S1 Se3 Zn4 in #8
functional: PET-OMAD-S (machine-learned potential)
volume of the unit cell: 344.6 Å³
number of formula units Z: 2

Cd(OH)Cl in P-3m1
functional: HSE06+D3
conventional cell volume (8 atoms): 120.0 Å³

Hg1 N1 Ni3 in #221
functional: r2SCAN
unit-cell volume (5 atoms): 56.40 Å³

Ca3 I3 P1 in #11
functional: r2SCAN+rVV10
volume of the unit cell (Z = 2): 466.5 Å³
volume per atom: 33.32 Å³

Al2 C2 Yb1 in #164
functional: r2SCAN
volume of the conventional unit cell (Z = 1): 62.80 Å³

hcp chromium
functional: LDA
cell volume V: 22.35 Å³
number of atoms in the cell: 2
volume per atom: 11.18 Å³

O4 Sn3 Zn1 in #99
functional: PBE+D3(BJ)+U
cell volume: 136.3 Å³
number of atoms in the cell: 8
volume per atom: 17.04 Å³

RuPd2NiGe2 in P4/nmm
functional: SevenNet-0 (machine-learned potential)
cell volume V: 174.9 Å³
number of atoms in the cell: 12
volume per atom: 14.57 Å³